Simulation summary

Task: estimate the r2SCAN result for InIrO$_4$ in I4$_1$md, #109.
Answer: sizes of spin moments (with spin-orbit coupling, Ir) 0.53 μB

Task: estimate the r2SCAN result for the (112) face of Pt$_7$SnSi$_2$ in I4/mmm, #139.
Answer: work function 4.89 eV

Q: What does r2SCAN give for Rh$_6$Zn$_5$Ga in Cmmm, #65?
A: The mean interband ε2 from 800 to 2500 nm is 13.

Task: estimate the HSE06 result for Cl incorporated on the O sublattice in Ba$_3$Lu$_4$O$_9$ in R3, #146 (Wyckoff site 9b, x = 0.11, y = 0.76, z = 0.47) (remark: further charges may be stable).
Answer: transition level above valence band (+1/0) 4.34 eV and transition level below conduction band (+1/0) 0.75 eV